Computed values

Crystal; Space group; System; Method; E_surf [J m⁻²]
Ce3GeTe2; C2/m; (130) surface; r²SCAN; 0.91